Calculated properties

Task: estimate the r2SCAN+rVV10 result for Sb₂Si₃O₉ (space group P6₃/m).
Answer: electric field gradient (EFG) Vzz at antimony nuclei -41.2 ×10²¹ V/m², ηQ(Sb) 0.00, abs(CQ) for Sb 541 MHz, highest NQR transition frequency for Sb 162 MHz, electric field gradient (EFG) Vzz at silicon nuclei 2.06 ×10²¹ V/m² and ηQ(Si) 0.16

Q: What does DFT (r2SCAN) give for Pd6Sn2Ge (space group P-62m)?
A: The electric field gradient (EFG) Vzz at tin nuclei is 12.1 ×10²¹ V/m², the ηQ(Sn) is 0.00, the electric field gradient (EFG) Vzz at germanium nuclei is -0.84 ×10²¹ V/m², the ηQ(Ge) is 0.00, the abs(CQ) for Ge is 4.00 MHz and the highest NQR transition frequency for Ge is 0.666 MHz.

Task: estimate the DFT (r2SCAN) result for Sc4PdAl12 (space group Im-3m).
Answer: electric field gradient (EFG) Vzz at scandium nuclei 2.34 ×10²¹ V/m², ηQ(Sc) 0.00, abs(CQ) for Sc 12.4 MHz, highest NQR transition frequency for Sc 2.66 MHz and electric field gradient (EFG) Vzz at palladium nuclei 0.00 ×10²¹ V/m²

Task: estimate the DFT (r2SCAN) result for Pt₄Ni₃Ta (space group I4/mmm).
Answer: electric field gradient (EFG) Vzz at tantalum nuclei -10.7 ×10²¹ V/m², ηQ(Ta) 0.05, abs(CQ) for Ta 823 MHz and highest NQR transition frequency for Ta 176 MHz

Q: What does DFT (r2SCAN) give for Ag₂AcPbF₈ (space group P-1)?
A: The electric field gradient (EFG) Vzz at silver nuclei is -5.06 ×10²¹ V/m², the ηQ(Ag) is 0.88, the electric field gradient (EFG) Vzz at lead nuclei is 4.84 ×10²¹ V/m², the ηQ(Pb) is 0.86, the electric field gradient (EFG) Vzz at actinium nuclei is -8.82 ×10²¹ V/m² and the ηQ(Ac) is 0.71.

Task: estimate the DFT (r2SCAN) result for Ba3Ca2Au4 (space group C2/m).
Answer: electric field gradient (EFG) Vzz at calcium nuclei 1.24 ×10²¹ V/m², ηQ(Ca) 0.76, abs(CQ) for Ca 1.23 MHz and highest NQR transition frequency for Ca 0.246 MHz

Q: What does r2SCAN+U give for NpMnTlCl₆ (space group P-31c)?
A: The electric field gradient (EFG) Vzz at chlorine nuclei is -4.74 ×10²¹ V/m², the ηQ(Cl) is 0.61, the abs(CQ) for Cl is 9.37 MHz and the highest NQR transition frequency for Cl is 4.97 MHz.

Q: What does DFT (r2SCAN) give for K2Si4O9 (space group P63/m)?
A: The electric field gradient (EFG) Vzz at potassium nuclei is 3.19 ×10²¹ V/m², the ηQ(K) is 0.00, the abs(CQ) for K is 4.66 MHz and the highest NQR transition frequency for K is 2.33 MHz.

Q: What does DFT (r2SCAN) give for Cu₂Pd₄La₃ (space group C2/m)?
A: The electric field gradient (EFG) Vzz at copper nuclei is 6.42 ×10²¹ V/m², the ηQ(Cu) is 0.01, the abs(CQ) for Cu is 34.2 MHz and the highest NQR transition frequency for Cu is 17.1 MHz.

Task: estimate the DFT (r2SCAN) result for TlAu₂Cs₂ (space group C2/c).
Answer: electric field gradient (EFG) Vzz at cesium nuclei -9.14 ×10²¹ V/m², ηQ(Cs) 0.93, abs(CQ) for Cs 0.758 MHz, highest NQR transition frequency for Cs 0.147 MHz, electric field gradient (EFG) Vzz at thallium nuclei 8.72 ×10²¹ V/m² and ηQ(Tl) 0.75

Q: What does DFT (r2SCAN) give for MoNb₂Ta (space group I4/mmm)?
A: The electric field gradient (EFG) Vzz at molybdenum nuclei is -0.88 ×10²¹ V/m², the ηQ(Mo) is 0.00, the abs(CQ) for Mo is 0.466 MHz and the highest NQR transition frequency for Mo is 0.140 MHz.

Q: What does r2SCAN+rVV10 give for Ga2SnSb (space group I-42d)?
A: The electric field gradient (EFG) Vzz at gallium nuclei is 1.80 ×10²¹ V/m², the ηQ(Ga) is 0.29, the abs(CQ) for Ga is 7.46 MHz, the highest NQR transition frequency for Ga is 3.78 MHz, the electric field gradient (EFG) Vzz at tin nuclei is 4.94 ×10²¹ V/m² and the ηQ(Sn) is 0.00.